Computed values

According to r2SCAN+rVV10, triclinic C₈H₆Cl₂LiN₂O₅ (P1̄, no. 2) has an electrons per atom (filled shells, H 1s) of 0.4, a band centre from the valence band top (filled shells, H 1s) of -7.73 eV, an electrons per atom (filled shells, Cl 3p) of 5.0 and a band centre from the valence band top (filled shells, Cl 3p) of -3.73 eV.
According to r2SCAN+rVV10, orthorhombic AgSn₃Se₄ (Cmmm, no. 65) has a density of 6.55 g/cm³, an energy above competing phases of 37 meV/atom, a cohesive energy of 3.43 eV/atom and a states at Fermi level of 0.41 per eV per atom.
According to r²SCAN, ScNiB2 (Pnma) has a resistivity at 300 K of a square wire 8 nm wide in r2SCAN, with any correction for spin-orbit coupling of 27.6 μΩ cm, a Drude lifetime of the electrons at 300 K in r2SCAN, with any correction for spin-orbit coupling of 18.5 fs, a phonon-limited resistivity at 77 K by Ziman's formula in r2SCAN, with any correction for spin-orbit coupling of 1.12 μΩ cm, a plasma energy in r2SCAN, with any correction for spin-orbit coupling of 3.45 eV, a rise of the phonon-limited resistivity with temperature at 300 K in r2SCAN, with any correction for spin-orbit coupling of 0.487 % per K and a ratio of the highest to the lowest resistivity by direction in r2SCAN, with any correction for spin-orbit coupling of 1.70.
At the r²SCAN level, monoclinic SrZnB₂O₅ (C2, no. 5) (remark: signs depend on the cell's orientation) shows a piezoelectric stress coefficient (e34) of 0.20 C/m² and a piezoelectric stress coefficient (e36) of -0.34 C/m².
At the r2SCAN+rVV10 level, C16H16CuN2S4 (P21/c) shows a calculated band gap of 0.84 eV.
At the r²SCAN level, tetragonal La₂PdAu₃Zn₄ (P4̄m2, no. 115) shows a unscreened plasma energy of free electrons of 4.29 eV, a least unscreened plasma energy over polarisations of 3.13 eV, a lowest plasmon of 11.11 eV, a plasmonic quality −ε1/ε2 at 633 nm of 0.70, a sunlight absorbed by an opaque piece of 31 % and a daylight through a 10 nm film of 33 %.
According to r²SCAN, FePd14Al (P4/mmm) has a field gradient Vzz (Fe) of -2.17 ×10²¹ V/m², a field gradient's asymmetry (Fe) of 0.00, a field gradient Vzz (Al) of -0.40 ×10²¹ V/m², a field gradient's asymmetry (Al) of 0.00, a quadrupole coupling size (Al) of 1.43 MHz and a highest NQR line (Al) of 0.430 MHz.
At the SCAN0 level, monoclinic Sr₄Sn₂PO₇ (Cm, no. 8) (pair arrangement: intermediate) shows a calculated widest gap near the Fermi level of 2.219 eV and a calculated gap between filled and empty levels of 2.219 eV.